Calculated properties

orthorhombic BaO3 (space group No. 41); hybrid DFT (HSE06); conventional cell volume 271.5 Å³; number of formula units Z 4; volume per atom 16.97 Å³
orthorhombic Sr2AuGa (space group No. 38); DFT (PBEsol); conventional cell volume 235.8 Å³; number of atoms in the cell 8
orthorhombic Zr5Al3 (space group No. 69); EAM (force field) (remark: doubtful: it relaxed to a cell whose proportions differ from the given one's by over 8%); conventional cell volume 695.9 Å³; number of formula units Z 4
HgC4F6 (space group P-1); r²SCAN+D4; conventional cell volume 153.7 Å³; number of atoms in the cell 11
rhombohedral AgAsP2Se6 (space group No. 148); r²SCAN+rVV10; conventional cell volume (hexagonal axes, Z = 6) 1461 Å³
rhombohedral Sr2TiPbO6 (space group No. 148); DFT (PBEsol); conventional cell volume (hexagonal axes) 394.8 Å³; number of formula units Z 3; volume per atom 13.16 Å³
Sc3As (space group I-4); DFT (r2SCAN); conventional cell volume 682.2 Å³; number of atoms in the cell 32; volume per atom 21.32 Å³
hexagonal Mg3La3Pt2Li (space group No. 189); PET-OMat-S (machine-learned potential); conventional cell volume (Z = 1) 221.6 Å³; volume per atom 24.62 Å³
tetragonal Mg2CdZnO4 (space group No. 139); DFT (PBE); conventional cell volume 350.9 Å³; number of formula units Z 4
L21-Ni2TiAl; vdW-DF-cx; conventional cell volume 199.2 Å³; number of formula units Z 4
orthorhombic LaNi2B6 (space group No. 71); DFT (r2SCAN); conventional cell volume (Z = 2) 170.1 Å³
monoclinic Pd8Cd5Au3Bi2 (space group No. 8); DFT (PBEsol); conventional cell volume 624.5 Å³; number of formula units Z 2
Hf3Rh4Cd2 (space group I4/mmm); r²SCAN+rVV10; conventional cell volume 310.1 Å³; number of atoms in the cell 18
half-Heusler MgPdSb (space group F-43m); DFT (r2SCAN); conventional cell volume (12 atoms) 249.5 Å³
RbCu2S2 (space group Pnnm); rev-vdW-DF2; conventional cell volume (10 atoms) 249.2 Å³; volume per atom 24.92 Å³
rock-salt CaS (space group Fm-3m); MACE-MPA-0 (machine-learned potential); conventional cell volume (Z = 4) 187.5 Å³; volume per atom 23.44 Å³